Simulation summary

compound, symmetry, functional, result
Ga5Ru2La, Immm, DFT (r2SCAN), EFG V_zz (La) 9.67 ×10²¹ V/m²; EFG asymmetry parameter η at the La site 0.25; modulus of the lanthanum nuclear quadrupole coupling e²Qq/h 48.2 MHz; highest La NQR frequency 10.3 MHz; EFG V_zz (Ru) -5.18 ×10²¹ V/m²; EFG asymmetry parameter η at the Ru site 0.11
AlTeS2, R-3m, DFT (r2SCAN), EFG V_zz (S) 5.45 ×10²¹ V/m²; EFG asymmetry parameter η at the S site 0.00; modulus of the sulfur nuclear quadrupole coupling e²Qq/h 9.14 MHz; highest S NQR frequency 4.57 MHz
C5H16CrN2O4, P-1, r2SCAN+rVV10, EFG V_zz (Cr) 0.62 ×10²¹ V/m²; EFG asymmetry parameter η at the Cr site 0.59; modulus of the chromium nuclear quadrupole coupling e²Qq/h 2.26 MHz; highest Cr NQR frequency 1.19 MHz
Ga2Na2Te3Se, C2, r2SCAN+rVV10, EFG V_zz (Na) 0.96 ×10²¹ V/m²; EFG asymmetry parameter η at the Na site 0.41; modulus of the sodium nuclear quadrupole coupling e²Qq/h 2.43 MHz; highest Na NQR frequency 1.25 MHz; EFG V_zz (Ga) 3.21 ×10²¹ V/m²; EFG asymmetry parameter η at the Ga site 0.09
PtK2Se2, Immm, r2SCAN+rVV10, EFG V_zz (K) 1.13 ×10²¹ V/m²; EFG asymmetry parameter η at the K site 0.90; modulus of the potassium nuclear quadrupole coupling e²Qq/h 1.65 MHz; highest K NQR frequency 0.932 MHz; EFG V_zz (Se) -23.1 ×10²¹ V/m²; EFG asymmetry parameter η at the Se site 0.43
WTa2Te4Se2, P3m1, r2SCAN+rVV10, EFG V_zz (W) -21.6 ×10²¹ V/m²; EFG asymmetry parameter η at the W site 0.00
La2CaI6, C2/m, r2SCAN+rVV10, EFG V_zz (Ca) -0.38 ×10²¹ V/m²; EFG asymmetry parameter η at the Ca site 0.87; modulus of the calcium nuclear quadrupole coupling e²Qq/h 0.373 MHz; highest Ca NQR frequency 0.073 MHz; EFG V_zz (La) -2.24 ×10²¹ V/m²; EFG asymmetry parameter η at the La site 0.93
TiInRb2Cl6, P2_1/c, r2SCAN+U+rVV10, EFG V_zz (Rb) -1.92 ×10²¹ V/m²; EFG asymmetry parameter η at the Rb site 0.45; modulus of the rubidium nuclear quadrupole coupling e²Qq/h 6.20 MHz; highest Rb NQR frequency 3.20 MHz; EFG V_zz (In) 1.44 ×10²¹ V/m²; EFG asymmetry parameter η at the In site 0.58